DFT results

Task: estimate the r²SCAN result for Ti3Ni2Ga3 intermetallic (space group No. 189).
Answer: conventional cell volume 115.2 Å³ and number of atoms in the cell 8

Q: What does GFN1-xTB (tight binding) give for the niobium molybdenum tungsten sulfide NbMoWS6 (space group No. 1)?
A: The unit cell volume (9 atoms) is 150.4 Å³.

Task: estimate the GFN1-xTB (tight binding) result for Ga3P2As (space group No. 44).
Answer: cell volume (Z = 2) 275.1 Å³ and volume per atom 22.93 Å³

Q: What does r2SCAN+rVV10 give for Cd2SbCl7 (space group No. 166)?
A: The conventional cell volume (hexagonal axes) is 2099 Å³ and the number of atoms in the cell is 60.

Q: What does GGA-PBEsol give for FePt2Pd (space group P4/mmm)?
A: The unit-cell volume (Z = 1) is 56.84 Å³.

Task: estimate the B3LYP result for CsIO3 (space group No. 160).
Answer: volume of the conventional unit cell (hexagonal axes, Z = 3) 339.0 Å³

Task: estimate the PET-MAD-S 1.6 (machine-learned potential) result for SnHgCu2SSe3 (space group No. 8).
Answer: unit cell volume (16 atoms) 381.5 Å³ and volume per atom 23.84 Å³

Task: estimate the r²SCAN result for Cs3NaSn4 intermetallic (space group No. 63).
Answer: cell volume 1401 Å³, number of formula units Z 4 and volume per atom 43.79 Å³

Q: What does r²SCAN give for Yb3HgPbH2 (space group I4mm)?
A: The unit cell volume is 283.4 Å³ and the number of atoms in the cell is 14.

Q: What does MACE-MPA-0 (machine-learned potential) give for W4Re (space group R-3m)?
A: The cell volume (hexagonal axes, 15 atoms) is 236.7 Å³.

Q: What does r²SCAN give for the barium copper telluride BaCu2Te2 (space group No. 62)?
A: The cell volume is 517.0 Å³ and the number of formula units Z is 4.

Q: What does r²SCAN give for Pb6S2TeSe3 (space group Amm2)?
A: The cell volume V (24 atoms) is 712.4 Å³ and the volume per atom is 29.68 Å³.

Task: estimate the MACE-MPA-0 (machine-learned potential) result for the neptunium iron silicide NpFe2Si2 (space group No. 139).
Answer: unit cell volume (Z = 2) 151.2 Å³ and volume per atom 15.12 Å³

Q: What does r²SCAN give for VW12Pb intermetallic (space group No. 139)?
A: The unit cell volume is 931.8 Å³ and the number of formula units Z is 4.

Q: What does optB88-vdW give for MoOS (space group No. 129)?
A: The volume of the conventional unit cell is 84.75 Å³, the number of formula units Z is 2 and the volume per atom is 14.13 Å³.

Task: estimate the r2SCAN+rVV10 result for the potassium sodium tin selenide K3NaSn3Se8 (space group No. 125).
Answer: volume of the unit cell (30 atoms) 899.7 Å³ and volume per atom 29.99 Å³

Q: What does GGA-PBE give for BAlNP (space group Pmc21)?
A: The cell volume (Z = 2) is 93.93 Å³.

Q: What does PBE+D3 give for SCl4 (space group No. 217)?
A: The unit cell volume is 1051 Å³, the number of formula units Z is 8 and the volume per atom is 26.28 Å³.

Task: estimate the r²SCAN result for the sodium tungsten oxide NaW3O8 (space group No. 51).
Answer: volume of the unit cell (Z = 4) 572.6 Å³

Task: estimate the r2SCAN+rVV10 result for the sodium lithium zinc telluride NaLiZnTe2 (space group No. 119).
Answer: volume of the unit cell 261.4 Å³ and number of formula units Z 2

Q: What does r²SCAN give for Zr6PtSn intermetallic (space group No. 200)?
A: The cell volume V (8 atoms) is 168.9 Å³ and the volume per atom is 21.12 Å³.

Task: estimate the r²SCAN result for the zirconium iridium phosphide ZrIrP (space group No. 62).
Answer: volume of the unit cell (Z = 4) 184.5 Å³ and volume per atom 15.37 Å³

Task: estimate the r²SCAN result for the strontium manganese platinum germanide Sr2MnPt4Ge3 (space group No. 115).
Answer: unit cell volume 197.2 Å³ and number of atoms in the cell 10

Task: estimate the GGA-PBE result for Zr (space group No. 63).
Answer: unit cell volume 93.61 Å³ and number of atoms in the cell 4